{"formula": "Hf2Co2Zn", "sg": "#127", "xc": "DFT (r2SCAN)", "unit cell volume (10 atoms) [Å³]": 157.1}
{"formula": "CaCu5", "sg": "#191", "xc": "PET-OMAD-S (machine-learned potential)", "unit cell volume (6 atoms) [Å³]": 86.90}
{"formula": "sanmartinite (ZnWO4)", "xc": "DFT (PBEsol)", "unit cell volume (12 atoms) [Å³]": 131.6, "volume per atom [Å³]": 10.96}
{"formula": "SrSnO3", "sg": "Imma", "xc": "hybrid DFT (HSE06)", "unit cell volume [Å³]": 265.0, "number of formula units Z": 4, "volume per atom [Å³]": 13.25}